Calculated properties

## La4PdIn3 (P4/mmm)
r²SCAN results
shortest La–Pd bond length: 3.17 Å
shortest La–In bond length: 3.44 Å

## Tm6RuO12 (R-3)
r²SCAN results
shortest Ru–O bond length: 1.93 Å
shortest Tm–O bond length: 2.15 Å

## SrMgZn2Al2 (P-3m1, No. 164)
r²SCAN results
shortest Zn–Al bond length: 2.56 Å
shortest Mg–Al bond length: 2.96 Å
shortest Sr–Zn bond length: 3.42 Å

## Ba2Mg2P3 (C2/m, No. 12)
r2SCAN+rVV10 results
distance between nearest phosphorus atoms: 2.27 Å
shortest Mg–P bond length: 2.53 Å
shortest Ba–P bond length: 3.22 Å

## (BrF4)(AsF6) (P-1, No. 2)
r2SCAN+rVV10 results
shortest As–F bond length: 1.70 Å
shortest Br–F bond length: 1.70 Å

## Pt2TeS6 (P-31m, No. 162)
r2SCAN+rVV10 results
shortest Pt–S bond length: 2.41 Å
shortest Te–S bond length: 2.63 Å

## Y2TiIr4Si3 (P-4m2, No. 115)
r²SCAN results
shortest Ir–Si bond length: 2.40 Å
shortest Ti–Ir bond length: 2.51 Å
shortest Y–Si bond length: 3.10 Å

## La2CuFeO6 (P21/c, No. 14)
r2SCAN+U results
shortest Fe–O bond length: 1.97 Å
shortest Cu–O bond length: 1.99 Å
shortest La–O bond length: 2.42 Å

## Co2AlGe (P4/mmm, No. 123)
r²SCAN results
shortest Co–Ge bond length: 2.44 Å
shortest Co–Al bond length: 2.50 Å

## Zr2S3 (C2/m)
r²SCAN results
shortest Zr–S bond length: 2.53 Å

## Gd6NpO12 (R-3, No. 148)
r²SCAN results
shortest Np–O bond length: 2.07 Å
shortest Gd–O bond length: 2.25 Å

## Ti6Sn2O (I4/mmm, No. 139)
r²SCAN results
shortest Ti–O bond length: 2.14 Å
shortest Ti–Sn bond length: 2.89 Å

## DyCo12B6 (R-3m)
r²SCAN results
shortest Co–B bond length: 2.01 Å
shortest Dy–B bond length: 3.00 Å

## Sc4GaAsSe2 (P2/m, No. 10)
r²SCAN results
shortest Sc–Ga bond length: 2.68 Å
shortest Sc–As bond length: 2.70 Å
shortest Sc–Se bond length: 2.76 Å

## E-type Gd2Si2O7 (Pnma, No. 62)
r²SCAN results
shortest Si–O bond length: 1.61 Å
shortest Gd–O bond length: 2.26 Å

## MgAgAu2Zn2 (P-3m1)
r²SCAN results
shortest Au–Zn bond length: 2.61 Å
shortest Mg–Ag bond length: 2.82 Å

## BaSrPd2In2 (P-3m1)
r²SCAN results
shortest Pd–In bond length: 2.72 Å
shortest Sr–Pd bond length: 3.39 Å
shortest Ba–In bond length: 3.63 Å

## BaIn6Bi2 (P4/mmm)
r2SCAN+rVV10 results
distance between nearest bismuth atoms: 3.18 Å
shortest In–Bi bond length: 3.23 Å
distance between nearest indium atoms: 3.33 Å
shortest Ba–Bi bond length: 3.69 Å

## Co3Zn5 (Fmmm)
r²SCAN results
distance between nearest zinc atoms: 2.52 Å
distance between nearest cobalt atoms: 2.53 Å
shortest Co–Zn bond length: 2.53 Å

## KAcPtO3 (C2/m)
r²SCAN results
shortest Pt–O bond length: 2.03 Å
shortest Ac–O bond length: 2.48 Å
shortest K–O bond length: 2.81 Å

## CsHg2InCl4 (P1)
r2SCAN+rVV10 results
shortest In–Cl bond length: 2.37 Å
distance between nearest mercury atoms: 3.35 Å
shortest Cs–Cl bond length: 3.54 Å

## Sc5Mg2Hf (I4/mmm, No. 139)
r²SCAN results
shortest Sc–Hf bond length: 3.17 Å
distance between nearest scandium atoms: 3.17 Å
shortest Sc–Mg bond length: 3.23 Å

## C15H14N4O4 (P-1, No. 2)
r2SCAN+rVV10 results
shortest H–N bond length: 1.02 Å
shortest C–H bond length: 1.08 Å
shortest O–N bond length: 1.23 Å
shortest C–N bond length: 1.28 Å
distance between nearest carbon atoms: 1.37 Å

## PbY3O6 (R-3)
r²SCAN results
shortest Pb–O bond length: 2.18 Å
shortest Y–O bond length: 2.20 Å